DFT results

Compound; Symmetry; Case; Theory; Result; expt.
praseodymium cobaltite; Cmcm; -; r²SCAN+U; "ρ_calc 5.59 g cm⁻³; formation energy ΔEcp relative to the most competing phases 48 meV atom⁻¹"; PrCoO3 (perovskite, Pnma): density 7.575 g/cm³ (from unit-cell volume)
amorphous silicon-arsenic-sulfur (5 at.% Si, 26 at.% As and 69 at.% S); -; -; a learned potential; "volumetric mass density 2.576 g cm⁻³; total atomic number density 36.076 atoms/nm³; ⟨r⟩ 2.360"; -
V4N3; I4/mmm; -; r2SCAN; "ρ_calc 6.220 g cm⁻³; average nearest-neighbour interatomic distance 2.006 Å; a-axis length 4.062 Å; c-axis lattice parameter 7.956 Å; average distance from the V site to its first coordination shell 2.021 Å"; -
RhInSn; F-43m; -; PBEsol; "ρ_calc 8.99 g cm⁻³; density of states at the Fermi level 0.53 per eV per atom"; -
CsZr18Se4S12; Cmm2; -; r2SCAN; "ρ_calc 5.67 g cm⁻³; formation energy ΔEcp relative to the most competing phases 17 meV atom⁻¹; cohesive energy (E_coh) 5.88 eV per atom; density of states at the Fermi level 0.21 per eV per atom"; -
ScInTe3; R3m; -; r²SCAN+rVV10; "ρ_calc 5.22 g cm⁻³; cohesive energy (E_coh) 3.58 eV per atom"; -
HfCoPdIn; P-43m; -; PBEsol; "ρ_calc 11.97 g cm⁻³; average nearest-neighbour interatomic distance 2.702 Å; a-axis length 6.337 Å"; -
KScSSe; P3m1; -; PBEsol; "ρ_calc 3.124 g cm⁻³; average nearest-neighbour interatomic distance 2.712 Å; a-axis length 3.889 Å; c-axis lattice parameter 7.918 Å; average distance from the K site to its 4 nearest neighbors 3.063 Å"; -
Sr3MgSe2S2; P4mm; 4 + 4 superlattice; r2SCAN; "ρ_calc 3.899 g cm⁻³; average nearest-neighbour interatomic distance 2.861 Å; a-axis length 4.274 Å; c-axis lattice parameter 23.74 Å; mean S–neighbor distance (6 nearest neighbors) 2.981 Å; mean Se–neighbor distance (6 nearest neighbors) 3.029 Å"; -
Co2PdNb4Se12; C2/m; -; r²SCAN+rVV10; ρ_calc 6.32 g cm⁻³; -
Y5Si3; P63/mcm; -; r2SCAN; "ρ_calc 4.43 g cm⁻³; formation energy ΔEcp relative to the most competing phases -56 meV atom⁻¹; cohesive energy (E_coh) 5.12 eV per atom; density of states at the Fermi level 0.51 per eV per atom"; density 4.5 g/cm³ (D8_8)
Sc(TeO3)F; Pnna; -; r2SCAN; ρ_calc 4.48 g cm⁻³; -
NdAlO3; R-3c; -; r2SCAN; "ρ_calc 6.86 g cm⁻³; formation energy ΔEcp relative to the most competing phases -74 meV atom⁻¹"; density 7030 kg/m³
SrRhBi2; Cmcm; -; r²SCAN+rVV10; ρ_calc 8.94 g cm⁻³; -
Sr2Lu2O5; Pbam; no spin; r2SCAN; "ρ_calc 7.49 g cm⁻³; cohesive energy (E_coh) 6.38 eV per atom"; -
Ba8Pd3Pt2; C2/m; -; r2SCAN; "ρ_calc 5.51 g cm⁻³; formation energy ΔEcp relative to the most competing phases 27 meV atom⁻¹; cohesive energy (E_coh) 3.67 eV per atom; density of states at the Fermi level 0.49 per eV per atom"; -